- Li3Ba2SrBi3 [P63/mcm]: DFT-HSE06 Heyd–Scuseria–Ernzerhof (HSE06) bulk modulus B 29 GPa, modulus of rigidity from HSE06 24 GPa, HSE06 Young's modulus 56 GPa